silver tantalum chloride AgTaCl7 in P-1, No. 2 by r2SCAN+rVV10 -> net moment per formula unit 0.00 μB
PtVO4 in I41md by r2SCAN+U -> total spin moment per formula unit 0.00 μB
BaSnBi2 in P4/mmm by DFT (r2SCAN) -> net magnetic moment 0.00 μB/formula unit
BaSrZrMnO6 in Pmmm, No. 47 by hybrid DFT (HSE06) (remark: not the ground state) -> total spin moment per formula unit 3.0 μB
Ca3Au4Ga4 in Immm by DFT (r2SCAN) -> total magnetic moment 0.00 μB/formula unit
NiSO4 in Cmcm by DFT (r2SCAN) -> net magnetic moment 0.00 μB per formula unit
Y2FeCu in Amm2 by DFT (r2SCAN) -> total magnetic moment 0.00 μB/formula unit
Be2CoO3 in Cmc21 by r2SCAN+U -> net magnetic moment 0.00 μB per formula unit
InN (indium mononitride) in P4_2/mnm, No. 136 by DFT (r2SCAN) -> magnetic moment 0.00 μB per formula unit
calcium zinc copper oxide Ca8ZnCuO10 in R-3m, No. 166 by DFT-PBE (remark: another spin order may be lower) -> total magnetic moment per formula unit 1.0 μB
intermetallic SmZnGa in P6_3/mmc, No. 194 by DFT (r2SCAN) (remark: 4f moments left out) -> total spin moment 0.00 μB per formula unit
beryllium manganese telluride BeMn3Te4 in P3m1, No. 156 by DFT-PBEsol (remark: not the ground state) -> total magnetic moment 14.62 μB/formula unit